Computed values

Formula, Space group, System, Method, Remark, Result
CrB-type ScGa, -, -, "r²SCAN, from the optical spectrum", -, free-carrier plasma energy 3.52 eV
monoclinic (H3O)2SnCl6·8H2O, "P2_1/c, monoclinic", -, r²SCAN+rVV10, -, m*_DOS (electrons) 3.6 m_e; 300 K effective density of conduction-band states N_C 1.7e+20 per cm³; energy offset of the second conduction band from the first 0.00 eV; hole effective mass 9.8 m_e; DOS effective mass m*_DOS (holes) 12 m_e; effective density of states at the valence band edge at room temperature 1e+21 per cm³
LiPb2PdO6, P21/c, -, r²SCAN, -, avg. Bader vol. (Li) 3.1 Å³; avg. Bader vol. (Pb) 15.5 Å³; avg. Bader vol. (Pd) 10.5 Å³; avg. Bader vol. (O) 12.3 Å³
rhombohedral CaCdAsCl, "R-3m, rhombohedral", -, rVV10, -, lowest zone-center optical phonon frequency (negative if imaginary) 49.06 cm⁻¹
orthorhombic BaSi2, Pnma, -, r²SCAN shifted to the HSE06 gap, -, static index of refraction (electronic only) 3.39; ε_inf 11.5; index of refraction n for 589 nm light 4.21; Δn(λ → ∞) 0.042; birefringence at a wavelength of 589 nm 0.736; threshold energy for direct absorption of 1 per micrometer 1.43 eV
monoclinic Sr3MgSn3, "C2/m, monoclinic", -, r²SCAN, -, V/N 32.8 A^3/atom
orthorhombic InGaAlP3, "C222_1, orthorhombic", -, GGA-PBEsol, -, K_0 79 GPa
monoclinic Ba2VO(PO4)2, "C2/c, monoclinic", XPS O 1s signal, r²SCAN+U, -, binding energy relative to the valence band maximum 530.16 eV
monoclinic CoIn2Si2, "C2/m, monoclinic", -, r²SCAN, -, frequency increase Δω of the highest Raman mode on a linear contraction of 1% 6.69 cm⁻¹
wollastonite-type CaGeO3, -, -, r²SCAN, -, Raman shift of the strongest line 806 cm⁻¹; percent of the area under the Raman spectrum due to the strongest band 21; absolute Raman efficiency of the dominant peak 58 ×10⁻⁹ per cm per sr; total Raman efficiency S_tot 280 ×10⁻⁹ per cm per sr; orientationally averaged clamped-ion permittivity 2.95
tetragonal Na2PdCl4, "P4/ncc, tetragonal", -, r²SCAN, -, shear modulus G 8.8 GPa; Young's modulus (Y) 22.8 GPa; Poisson's ratio σ 0.30; crystallographic density D_x 2.85 g cm⁻³; bulk modulus (K) 19.3 GPa; A_U 0.60
monoclinic LuWO4, "P2/c, monoclinic", T = 300 K, r²SCAN+U, -, lattice thermal conductivity 6.6 W m⁻¹ K⁻¹; k_L (no isotope scattering) 6.6 W m⁻¹ K⁻¹; κ_L at 100 nm grain size 4.4 W m⁻¹ K⁻¹; lattice thermal diffusivity 2.5 mm²/s; constant-volume heat capacity 2.69 MJ/(m³ K); heat-capacity-weighted anharmonic phonon linewidth as a percentage of frequency 2.1
tetragonal BaPtSi3, "I4mm, tetragonal", -, r²SCAN, -, hyperbolic bandwidth 0.00 eV; interband ε_2 averaged over 800–2500 nm 34
orthorhombic Sc6Pd5Pt, "Immm, orthorhombic", -, r²SCAN, -, formation energy per atom -0.98 eV/atom
3R-WSe2, "R3m, rhombohedral", -, HSE06 + SOC, -, electrical conductivity per relaxation time σ/τ of the undoped material at 900 K 0.0023 ×10¹⁸ per Ω m s
tetragonal Sc2SiO5, "I4_1/amd, tetragonal", T = 600 K, r²SCAN, -, lattice contribution to the thermal conductivity parallel to a 6.1 W m⁻¹ K⁻¹; κ_L along b 6.1 W m⁻¹ K⁻¹; phonon thermal conductivity parallel to c 2.9 W m⁻¹ K⁻¹
orthorhombic Sr5Sn2P6, "Pbam, orthorhombic", -, r²SCAN + SOC, -, r2SCAN E_g w/ SOC 0.67 eV
monoclinic ScAlO3, "P2_1/m, monoclinic", -, HSE, -, calculated smallest direct gap 7.004 eV
rhombohedral CaAu2Si, "R-3m, rhombohedral", -, HSE, -, average DOS within approximately ±0.2 eV of the Fermi level 0.352 states/eV per atom; ⟨v_F⟩ 8.820 10⁵ m/s
tetragonal YMg8Cu4, "I4/mmm, tetragonal", -, r²SCAN, -, shear modulus G 28.3 GPa; Young's modulus (Y) 73.5 GPa; Poisson's ratio σ 0.30; crystallographic density D_x 3.73 g cm⁻³; bulk modulus (K) 60.4 GPa; A_U 0.91
orthorhombic CeFeGa2, "Cmcm, orthorhombic", -, HSE12s, doubtful: it relaxed to a cell whose proportions differ from the given one's by over 8%, average DOS within approximately ±0.2 eV of the Fermi level 0.490 states/eV per atom
trigonal KPuVCl6, "P-31c, trigonal", -, r²SCAN+U+rVV10, -, first-neighbor distance r(V–Cl) 2.50 Å; first-neighbor distance r(Pu–Cl) 2.73 Å; first-neighbor distance r(K–Cl) 3.07 Å
Be2Sn2As3P, C2, "C on As's site, site 4c at 0.25 0.74 0.7", DD-RSH-CAM, -, (1−/0) acceptor level above the valence band 0.03 eV; (1−/0) acceptor level below the conduction band 1.35 eV
tetragonal BaTiO3, "P4mm, tetragonal", "point defect Sr_Ba, 1 out of 8", rev-vdW-DF2, doubtful: it includes the strain energy of another functional's geometry, substitution energy -0.17 eV
rhombohedral AgAl6, "R-3, rhombohedral", -, r²SCAN, -, mean Bader charge on silver atoms -1.06 e; mean Bader charge on aluminum atoms 0.18 e
tetragonal Pd4Se, "P-42_1c, tetragonal", (102) face, r²SCAN, -, WF 4.95 eV
cubic Er2RuIr, "Fm-3m, cubic", -, r²SCAN, 4f moments left out, net spin moment 0.00 Bohr magnetons per atom
orthorhombic TaFeAs, "Pnma, orthorhombic", "point defect Sc_Ta, 1 out of 8", DFT-LDA, doubtful: it includes the strain energy of another functional's geometry, substitution energy -1.40 eV
double perovskite Ba2LuTaO6, -, -, HSE, -, calculated direct gap E_g^dir 5.05 eV; bandgap calculated with spin–orbit coupling (SOC) 4.96 eV; calculated minimum direct band gap with spin-orbit coupling 4.96 eV
CuZnGa3, C2/m, -, r²SCAN, -, zz component of the Cu electric-field-gradient tensor in its principal axis system -1.26 ×10²¹ V/m²; EFG asymmetry parameter η at the Cu site 0.06; Cu quadrupolar coupling magnitude 6.70 MHz; highest-frequency Cu NQR line 3.35 MHz; zz component of the Zn electric-field-gradient tensor in its principal axis system -4.20 ×10²¹ V/m²; EFG asymmetry parameter η at the Zn site 0.75
hexagonal Hf5Si3, "P6_3/mcm, hexagonal", -, r²SCAN, -, interband contribution to ε_2 at 3 eV 15; interband contribution to ε_2 at 5 eV 8.8
monoclinic PbTcO4Br, "C2/m, monoclinic", -, r²SCAN+rVV10, -, [10−1]-direction electron mass 1.5 m_e; electron mass parallel to the b-axis 4.4 m_e; effective mass of electrons at an angle of 24° to [101] 8.3 m_e